[DFT (PBE)] B2 RhY: N(E) within ~0.2 eV of EF = 0.544 states/eV per atom, mean carrier speed at the Fermi energy = 4.858 10⁵ m/s
[DFT (PBE)] TiNbB (space group P3m1), on the lattice of TiNbC: N(E) within ~0.2 eV of EF = 0.714 states/eV per atom, mean carrier speed at the Fermi energy = 2.670 10⁵ m/s
[r2SCAN meta-GGA] CSiTaW (space group P3m1, trigonal), fixed WMoCSi cell: N(E) within ~0.2 eV of EF = 0.607 states/eV per atom, mean carrier speed at the Fermi energy = 2.945 10⁵ m/s, free-carrier plasma energy averaged over all directions = 3.735 eV, bare in-plane plasma frequency ωp,ab = 3.595 eV, c-axis unscreened plasma energy = 4.001 eV, direction-averaged ρλ = 11.83 10⁻¹⁶ Ω m²
[WC] TiZr2N3 (space group P-3m1), on the lattice of HfZr2N3: N(E) within ~0.2 eV of EF = 0.368 states/eV per atom